Q: What does r²SCAN give for YScPt2Sb2 [Pm, No. 6]?
A: The distance to the next valence band is 0.00 eV.

Task: estimate the r2SCAN shifted to the HSE06 gap result for silver tantalate [R-3c, No. 167].
Answer: onset of direct absorption at 1 per μm 3.52 eV, computed onset above band gap 0.11 eV, onset of direct absorption at 10 per μm 4.00 eV, direct absorption at 589 nm 0.00 per μm and efficiency of an ideal solar cell 0.5 μm thick by direct absorption 1.1 %

Task: estimate the HSE06 + SOC result for free holes in Pb2O(OH)I [C2/m, No. 12].
Answer: highest power factor over relaxation time (300 K) 17 ×10¹⁰ W/(m K² s), highest power factor over relaxation time (600 K) 33 ×10¹⁰ W/(m K² s) and highest power factor over relaxation time (900 K) 43 ×10¹⁰ W/(m K² s)

Q: What does r2SCAN+rVV10 give for La4PTeS2 [P2/m, No. 10] (remark: metallic, and in good metals electrons carry most of the heat)?
A: The bulk over shear modulus is 1.84, the longitudinal sound speed is 4.75 km/s, the transverse sound speed is 2.67 km/s, the mean sound speed is 2.97 km/s, the Debye temperature is 291 K and the minimum lattice thermal conductivity is 0.61 W/(m K).

Q: What does r²SCAN give for Ca2CmSbO6 [Pc, No. 7]?
A: The volume is 13 Å³ per atom.

Q: What does r²SCAN give for Mn2Pd3Zn [P2/m, No. 10]?
A: The states at the Fermi level per eV per atom of its element (Mn 3d) is 0.079, the states at the Fermi level per eV per atom of its element (Pd 4d) is 0.044 and the states at the Fermi level per eV per atom of its element (Zn 3d) is 0.002.

Q: What does r²SCAN give for titanium nitride fluoride [P4/nmm, No. 129]?
A: The hole mass (in the ab plane) is 0.40 m_e and the hole mass (along c) is 45 m_e.

Q: What does r2SCAN+rVV10 give for ZnSb2F8 [C2/m] (remark: elastically unstable)?
A: The elastic constant (C11) is 67.3 GPa, the elastic constant (C12) is 12.8 GPa, the elastic constant (C13) is 29.9 GPa, the elastic constant (C22) is 160 GPa, the elastic constant (C23) is 33.1 GPa and the elastic constant (C33) is 51.2 GPa.

Q: What does r²SCAN give for Ag12Au3Ga [P4/mmm, No. 123]?
A: The states at Fermi level with spin-orbit coupling is 0.27 per eV per atom.

Q: What does r²SCAN give for a neutral Co interstitial in MgCo [Fd-3m] (24-atom cell)?
A: The density of states within about 0.4 eV of the Fermi level is 0.784 states/eV per atom, the spin polarisation near the Fermi level is -54.78 %, the net spin moment of the cell is 19.56 μB and the largest spin moment on one atom is 1.946 μB.

Task: estimate the r2SCAN+U result for Ca2FeCrO5 [Pnma, No. 62].
Answer: field gradient Vzz (Cr) 4.46 ×10²¹ V/m², field gradient's asymmetry (Cr) 0.23, quadrupole coupling size (Cr) 16.2 MHz and highest NQR line (Cr) 8.17 MHz

Q: What does r2SCAN+rVV10 give for Cs2CoSe2 [Ibam, No. 72]?
A: The largest spin moment within a sphere is 2.31 μB.

Task: estimate the r2SCAN+U result for NiGeO3 [Pna21].
Answer: volume 10 Å³ per atom

Task: estimate the PET-OMat-S (machine-learned potential) result for CsY5S8 [C2/m, No. 12] (ε_biax = -3.6% in the (001) plane, all other strains zero).
Answer: energy relative to the unstrained cell 26.11 meV/atom and mean in-plane stress, positive in tension -4.507 GPa

Task: estimate the r2SCAN+rVV10 result for AsS5F [P1].
Answer: mean Bader charge (As) 1.20 e, mean Bader charge (S) -0.10 e and mean Bader charge (F) -0.71 e

Q: What does r2SCAN+D3(BJ) give for C8H8Fe2N8O4S2 [P-1, No. 2] (at 0.5 gigapascals) (remark: doubtful: a label or description may not fit the structure that was computed)?
A: The shortest distance from S to its first shell of neighbours is 1.353 Å and the longest distance from S to its first shell of neighbours is 1.353 Å.